Simulation summary

formula, space group, theory, cohesive energy E_coh from diffusion quantum Monte Carlo [eV/atom]
SrSiF₆, R3̄m, diffusion Monte Carlo on cohesion (with LDA's fixed nodes), 5.30
Ba₂NBr, R3̄m, diffusion Monte Carlo on cohesion (with LDA's fixed nodes), 4.02
Na₃BP₂, P2₁/c, diffusion Monte Carlo on cohesion (with LDA's fixed nodes), 3.12